| crystal | case | method | remark | result |
|---|---|---|---|---|
| Co(111) (Fm-3m)/CdSe(110) (F-43m), coincidence cell 2 | - | r2SCAN+rVV10 with HSE06 band edges | this method failed a lab check: a barrier's change between two metals on one substrate | n-type barrier height -0.347 eV; p-type barrier height 1.74 eV |
| Se_Ge at the NiGe(001)/Ge(001) interface | 1.03×10¹⁴ atoms/cm² | r²SCAN | a nearly equal site gives another shift; the Fermi level reaches a band edge; an idealized interface; this method failed its lab check | ΦBn 0.25 eV; ΦBp 0.10 eV |
| TiB/InAs(100) | - | r2SCAN with HSE06 band edges | this method failed its lab check | n-type barrier height -0.16 eV; p-type barrier height 0.41 eV |
| HfO2(101) (tetragonal zirconia type) covered by Cd(0001) | - | r2SCAN+rVV10 with HSE06 band edges | - | n-type barrier height 1.93 eV |